r2SCAN+rVV10 with dielectric-dependent hybrid r2SCAN band edges run on F-43m GaSb (110) grown on I-42d CdSnAs2 (110) (remark: not checked against measurements) finished: valence offset (film less substrate) = 0.51 eV, conduction offset (film less substrate) = 0.89 eV
r2SCAN+rVV10 with HSE06 band edges run on Pm-3m Ca3SnO(110) on Fm-3m CaF2(110) finished: valence offset (film less substrate) = 8.40 eV, conduction offset (film less substrate) = -0.85 eV
r2SCAN+rVV10 with HSE06 band edges run on F-43m ZnS (110) grown on R-3m SrUO4 (11-20) finished: valence offset (film less substrate) = 1.88 eV, conduction offset (film less substrate) = 1.92 eV
r2SCAN+rVV10 with HSE06 band edges run on P-31m BaSb2O6 (10-11) grown on Fd-3m Si (110), coincidence cell 2 finished: valence offset (film less substrate) = -3.72 eV, conduction offset (film less substrate) = 0.0273 eV
r2SCAN+rVV10 run on P-4m2 AlGaAs2 (112) [zincblende (110)] grown on I-42d AgInS2 (110), coincidence cell 2 (remark: not checked against measurements) finished: valence offset (film less substrate) = 0.42 eV, conduction offset (film less substrate) = 1.00 eV
r2SCAN+rVV10 with HSE06 band edges run on Fdd2 PtF4 (010) grown on Fd-3m Si (100), coincidence cell 2 finished: valence offset (film less substrate) = -2.44 eV, conduction offset (film less substrate) = -0.258 eV
r2SCAN+rVV10 with HSE06 band edges run on F-43m CdTe(111)B on P63/mmc MoTe2(0001) finished: valence offset (film less substrate) = 0.32 eV, conduction offset (film less substrate) = 0.41 eV [lab value: the interface of MoTe2 with CdTe (zincblende): valence band offset = 0.03 eV (MoTe2's edge is the higher, textured CdTe(111) film on MoTe2(0001), photoemission)]
r2SCAN+rVV10 with HSE06 band edges run on Fm-3m CaF2(110) on P-3m1 SrMg2Sb2(10-11) finished: valence offset (film less substrate) = -6.71 eV, conduction offset (film less substrate) = 1.49 eV
r2SCAN+rVV10 with HSE06 band edges run on R-3m LiCoO2 (10-14) grown on P3m1 CuScS2 (11-20) finished: valence offset (film less substrate) = -1.77 eV, conduction offset (film less substrate) = 0.64 eV
r2SCAN+rVV10 with HSE06 band edges run on Pnma Sr2Si(010) on R-3m KPrTe2(0001) (remark: 4f levels left out) finished: valence offset (film less substrate) = 1.32 eV, conduction offset (film less substrate) = 0.51 eV
r2SCAN+rVV10 with HSE06 band edges run on I-42d SiO2 (100) grown on I-42d AgAlTe2 (110) finished: valence offset (film less substrate) = -3.59 eV, conduction offset (film less substrate) = 2.28 eV
r2SCAN+rVV10 with HSE06 band edges run on I4/mcm Ba3TiS5 (001) grown on R-3m CuGaO2 (01-12) finished: valence offset (film less substrate) = 0.483 eV, conduction offset (film less substrate) = 0.246 eV
r2SCAN+rVV10 with HSE06 band edges run on P4_2/nmc Zn3P2 (001) grown on Fd-3m Si (100) finished: valence offset (film less substrate) = -0.294 eV, conduction offset (film less substrate) = -0.239 eV
r2SCAN+rVV10 with HSE06 band edges run on Cmce P(010) on C2/c LuNbO4(110) finished: valence offset (film less substrate) = 1.86 eV, conduction offset (film less substrate) = -2.95 eV
r2SCAN+rVV10 with HSE06 band edges run on I4/mmm Na2HgO2(001) on C2/c Bi2Ti4O11(100) finished: valence offset (film less substrate) = 1.31 eV, conduction offset (film less substrate) = 0.55 eV
r2SCAN+rVV10 with HSE06 band edges run on P63/mmc K3As(10-10) on Imma Zn2SnO4(011) [spinel (111)] finished: valence offset (film less substrate) = 2.48 eV, conduction offset (film less substrate) = 0.40 eV
r2SCAN+rVV10 with HSE06 band edges run on C2221 Y3TaO7(110) on I-42d ZnCN2(110) finished: valence offset (film less substrate) = -0.574 eV, conduction offset (film less substrate) = -0.429 eV
r2SCAN+rVV10 with HSE06 band edges run on I-42d SiO2(110) on R-3m CaCN2(01-12) finished: valence offset (film less substrate) = -2.94 eV, conduction offset (film less substrate) = 0.04 eV
r2SCAN+rVV10 with HSE06 band edges run on Fm-3m BaS (100) grown on P4_2/mnm MgH2 (100) finished: valence offset (film less substrate) = 0.331 eV, conduction offset (film less substrate) = -1.48 eV
HSE06 run on Pm-3m SrTiO3 (100) grown on Fd-3m Si (100) (remark: this method missed its lab check) finished: valence offset (film less substrate) = -3.27 eV [lab value: the interface of Si with SrTiO3: valence band offset = 2.12 eV (in size, (001) face, face is that of the Si substrate)]
r2SCAN+rVV10 with HSE06 band edges run on Pnma LaAsTe (001) grown on Fm-3m CaS (100) finished: valence offset (film less substrate) = 2.05 eV, conduction offset (film less substrate) = -0.89 eV
r2SCAN+rVV10 with HSE06 band edges run on P4_2/mnm MnF2 (100) grown on P4mm BaTiO3 (110) finished: valence offset (film less substrate) = 0.0408 eV, conduction offset (film less substrate) = 1.57 eV
r2SCAN+rVV10 with HSE06 band edges run on F-43m SiC (110) grown on F-43m BAs (110) finished: valence offset (film less substrate) = -0.89 eV, conduction offset (film less substrate) = -0.42 eV
r2SCAN+rVV10 with HSE06 band edges run on P41212 TeO2(101) on F-43m SiC(110) finished: valence offset (film less substrate) = -1.30 eV, conduction offset (film less substrate) = 0.599 eV